First-principles data

corundum-type V2O3 (R-3c) (+3.38% [0001]/[11-20] shear strain) was studied in r²SCAN, where its mean nearest-neighbour (NN) spacing equals 1.970 angstrom, its minimum first-shell coordination distance d_min of V equals 1.969 angstrom and its maximum first-shell bond length around vanadium equals 2.108 angstrom.

Ba2ZnGaN (P21/m) was studied in r²SCAN+rVV10, where its Fermi-level DOS projected onto Ba 5d orbitals (per eV per Ba atom) equals 0.28, its Fermi-level DOS projected onto Zn 3d orbitals (per eV per Zn atom) equals 0.020, its Fermi-level DOS projected onto Ga 4s orbitals (per eV per Ga atom) equals 0.024, its Fermi-level DOS projected onto Ga 4p orbitals (per eV per Ga atom) equals 1.11 and its Fermi-level DOS projected onto N 2p orbitals (per eV per N atom) equals 0.21.

Fe7Al2 (P-3m1) (+2.4% biaxial strain in the (0001) plane) was studied in MACE-MPA-0 (machine-learned potential), where its lowest zone-center optical phonon frequency (negative if imaginary) equals 114.4 1/cm.

a V(110)/orthorhombic perovskite-type CaZrO3(001) stack was studied in r²SCAN+rVV10, where its interfacial distance equals 1.30 angstrom.

orthorhombic RbPbPaS4 (Imma) was studied in r²SCAN+rVV10, where its energy above the hull (EAH) equals 68 meV per atom, its cohesive energy of the solid equals 4.71 eV atom⁻¹, its density equals 5.12 g/cm3 and its formation energy E_f calculated with spin–orbit coupling (SOC) equals -1.384 eV atom⁻¹.

Within r²SCAN, cubic perovskite CsHgF3 is found to have an average phonon frequency of the Cs atoms of 59 1/cm, an average phonon frequency of the Hg atoms of 99 1/cm and an average phonon frequency of the F atoms of 177 1/cm.

triclinic FeTi3Sn2(PO4)6 (P1) was studied in HSE06, where its largest magnitude of the magnetisation integrated over one Fe-centred atomic sphere equals 3.44 Bohr magnetons.

Within r²SCAN, monoclinic Sr2AuRhO6 (C2/m) (remark: has imaginary modes; may be too low, without LO-TO splitting) is found to have a maximum phonon wavenumber of 699 1/cm.

CdB2O4 (I4/m) (on the lattice of MgB2O4) was studied in HSE06+BSE, where its lowest direct exciton binding energy equals 0.616 eV, its first bright exciton energy E_X equals 4.958 eV and its n_BSE(589 nm) equals 1.862.

Within r²SCAN with spin–orbit coupling, orthorhombic Cr2Pd6Pt (Fmmm) is found to have an anisotropy constant K of 0.81 MJ/m³ and a magnetic anisotropy ΔE of 0.34 meV per magnetic atom.

orthorhombic Th2TiO6 (P2_12_12_1) was studied in r²SCAN+U, where its theoretical energy gap equals 4.01 eV.

tetragonal Ta4FeGe3 (I4/mcm) was studied in r²SCAN with spin–orbit coupling, where its anisotropy constant K equals 2.07 MJ/m³, its magnetocrystalline anisotropy field μ₀H_A equals 20 T, its magnetic hardness parameter equals 6.13, its upper limit of the energy product equals 14 kJ/m³ and its spin magnetisation equals 0.26 T.

trigonal Cs3Ag2PdBr9 (P-3m1) was studied in r²SCAN+rVV10, where its electronic density of states at the Fermi level N(E_F) equals 0.24 per eV per atom.

non-crystalline Se0.6Ge0.3P0.1 was studied in r²SCAN+rVV10 (remark: a learned potential made the glass), where its harmonic c_V at 500 K equals 0.336 kJ/(kg K) and its harmonic c_V at 600 K equals 0.339 kJ/(kg K).

Tl2Ge3Cl8 (C2/m) was studied in r²SCAN+rVV10, where its V/N equals 28.7 Å^3/atom.

Within r²SCAN+U+rVV10, trigonal CsLiMnCl6 (P312) is found to have a mean Mn spin magnetic moment including the spin polarization it induces of 3 Bohr magnetons.

orthorhombic Cs2HgSe2 (Pbam) was studied in HSE06, where its high-frequency dielectric constant equals 3.82, its RI equals 1.95, its n_max − n_min equals 0.324, its electronic zero-frequency reflectivity R(0) equals 0.104 and its electronic polarizability α_e equals 23.1 Å³ per formula unit.

Within r²SCAN+rVV10, Ca2S (R-3m) is found to have an optical dielectric constant (real part, 633 nm) of -3.4 and an imaginary part of the dielectric constant at a wavelength of 633 nm of 2.4.

Within r²SCAN, monoclinic CoNb4C2S4 (P2/m) is found to have a V/N of 14.7 Å^3/atom.

ScMnCu2 (P4/mmm) was studied in LDA, where its V/N equals 12.8 Å^3/atom.

Within r²SCAN, monoclinic Co3Ni2Pt4 (C2/m) is found to have a site-resolved magnetic moment (Ni) of 0.91 Bohr magnetons.

Within PBEsol+D3(BJ), a Bi dopant on a Cd site (BiCd) in rhombohedral Cd2HgO3 (R-3m) (1/8 substitution) (remark: doubtful: it includes the strain energy of another functional's geometry) is found to have an energy of substitution of -0.09 eV.

tetragonal CaY2Zn (P4mm) was studied in r²SCAN, where its nearest-neighbour Y–Zn distance equals 3.05 angstrom, its nearest-neighbour Ca–Zn distance equals 3.21 angstrom and its Y–Y nearest-neighbor distance equals 3.58 angstrom.

Within r²SCAN+rVV10 with HSE06 band edges, a Cd-site vacancy (VCd) in monoclinic ordered Cd0.5Zn0.5Te (Cm) (2a site at (0.24, 0, 0.74)) is found to have an unpaired electron count at charge +2 of 0.00, an unpaired electron count at charge 0 of 0.00, an unpaired electron count at charge -1 of 1 and an unpaired electron count at charge -2 of 0.00.